RuSi2 (space group Cmce), at 600 kelvin
functional: r²SCAN
third-order force as a percentage of the second-order force for classical thermal displacements: 17
four-phonon percentage of the total scattering rate of heat-carrying phonons: 4
percent of lattice heat conduction due to interband phonon tunneling: 6

BiNiAs (space group P2_1/c)
functional: r²SCAN
density of states at the Fermi level: 0.43 per eV per atom

Cr3V2Si (space group P4_2/mmc)
functional: r²SCAN
net spin moment: 0.00 Bohr magnetons per atom

Ni4Ta3Si4 (space group Immm)
functional: r²SCAN
EFG Vzz (Ni): 2.34 ×10²¹ V/m²
(Vxx − Vyy)/Vzz at the Ni site: 0.66
size of the Ni NMR quadrupolar coupling CQ: 9.15 MHz
highest ν_NQR(Ni): 4.89 MHz